Q: What does r²SCAN+U give for Mn7O6F2 (P2/m)?
A: The volume of the conventional unit cell is 202.3 Å³ and the number of atoms in the cell is 15.

Task: estimate the r2SCAN result for CaNi2PdZn2 (P-3m1).
Answer: unit cell volume 95.72 Å³ and number of formula units Z 1

Q: What does PBEsol give for rock-salt AlP?
A: The volume of the unit cell (8 atoms) is 127.6 Å³ and the volume per atom is 15.95 Å³.

Q: What does r²SCAN+rVV10 give for CdGaBr5 (C2/c)?
A: The cell volume is 906.4 Å³ and the number of atoms in the cell is 28.

Q: What does PBE give for Cs2S (Fm-3m)?
A: The volume of the unit cell (Z = 4) is 557.1 Å³ and the volume per atom is 46.43 Å³.

Q: What does r²SCAN+D3 give for ZnCr2O4 (Fd-3m)?
A: The unit-cell volume (Z = 8) is 570.6 Å³.

Q: What does PET-OMat-S (machine-learned potential) give for ThRu2Ge2 (I4/mmm)?
A: The conventional cell volume (Z = 2) is 185.0 Å³.

Q: What does PBE give for NiBi4 (P4/nbm)?
A: The cell volume V (10 atoms) is 276.5 Å³.

Q: What does r²SCAN+D4 give for BiSbSe3 (Pmn21)?
A: The volume of the conventional unit cell is 569.6 Å³ and the number of atoms in the cell is 20.

Q: What does optPBE-vdW give for RbCdInBr6 (P312)?
A: The cell volume V is 330.6 Å³ and the number of atoms in the cell is 9.

Task: estimate the r²SCAN+D3(BJ) result for Bi2Sb2S2TeSe3 (Cm).
Answer: cell volume 567.7 Å³ and number of atoms in the cell 20

Task: estimate the HSE06 result for Pb4SeS2Te (Pmmm).
Answer: cell volume 235.6 Å³, number of formula units Z 1 and volume per atom 29.45 Å³

Q: What does r²SCAN+rVV10 give for LiBaScCl6 (P-31c)?
A: The unit cell volume (Z = 2) is 487.6 Å³.

Task: estimate the HSE06 result for HfTa2N (P4/nmm).
Answer: conventional cell volume (8 atoms) 121.1 Å³ and volume per atom 15.14 Å³

Q: What does PET-OMAD-S (machine-learned potential) give for Li8SiGeO8 (Amm2)?
A: The cell volume is 332.9 Å³ and the number of formula units Z is 2.

Q: What does r²SCAN+rVV10 give for C14H8O2N2Br2 (P-1)?
A: The unit cell volume (28 atoms) is 301.0 Å³.

Task: estimate the r2SCAN result for ScTa2N3 (R-3m).
Answer: volume of the conventional unit cell (hexagonal axes, Z = 3) 191.7 Å³ and volume per atom 10.65 Å³

Task: estimate the SCAN result for RhCuAl6 (Fm-3m).
Answer: unit-cell volume 458.9 Å³ and number of formula units Z 4

Q: What does PBEsol give for CoCuSi2 (Pmc21)?
A: The conventional cell volume is 98.05 Å³ and the number of atoms in the cell is 8.

Task: estimate the PET-OMat-S (machine-learned potential) result for ZrNiGe2 (Immm).
Answer: cell volume V 135.9 Å³ and number of formula units Z 2

Q: What does r2SCAN give for SrLa2Co (R-3m)?
A: The unit-cell volume (hexagonal axes) is 446.0 Å³, the number of atoms in the cell is 12 and the volume per atom is 37.17 Å³.

Q: What does PET-OMat-S (machine-learned potential) give for Co4CuNi3P4 (I-42m)?
A: The volume of the unit cell (Z = 2) is 264.9 Å³.

Task: estimate the r2SCAN result for Li8HfO6 (R-3).
Answer: cell volume V (hexagonal axes, 45 atoms) 393.8 Å³

Q: What does r²SCAN+rVV10 give for PdIn2 (Fm-3m)?
A: The cell volume V (Z = 4) is 258.2 Å³ and the volume per atom is 21.52 Å³.

Q: What does r2SCAN give for PtS (P42/m)?
A: The conventional cell volume (16 atoms) is 275.3 Å³.

Q: What does PBE give for SrHgPCl (Pmm2)?
A: The unit-cell volume (Z = 1) is 117.8 Å³.

Task: estimate the r2SCAN result for Sc5NiPb3 (P63/mcm).
Answer: unit cell volume 402.3 Å³, number of atoms in the cell 18 and volume per atom 22.35 Å³

Q: What does HSE06 give for CaMo2O7 (P21)?
A: The conventional cell volume is 380.6 Å³ and the number of formula units Z is 2.

Task: estimate the r2SCAN result for Zr2Se3 (C2/m).
Answer: unit-cell volume (20 atoms) 465.0 Å³

Task: estimate the GFN1-xTB (tight binding) result for B2NAs (P-6m2) (remark: doubtful: it relaxed to a cell whose proportions differ from the given one's by over 8%).
Answer: unit cell volume (4 atoms) 49.25 Å³

Task: estimate the MACE-MPA-0 (machine-learned potential) result for Ta2Sb (P63/mmc).
Answer: volume of the conventional unit cell (6 atoms) 113.9 Å³

Q: What does r2SCAN give for Rb2FePu3O12 (C2/m)?
A: The unit-cell volume (Z = 2) is 612.0 Å³.